DFT results

* Cr$_{3}$Ga in Fm-3m, No. 225: MACE-MPA-0 (machine-learned potential) unit cell volume (16 atoms) 202.3 Å³
* Tl$_{2}$HgNpBr$_{8}$ in P2/m, No. 10: r2SCAN+rVV10 unit cell volume 439.3 Å³, number of atoms in the cell 12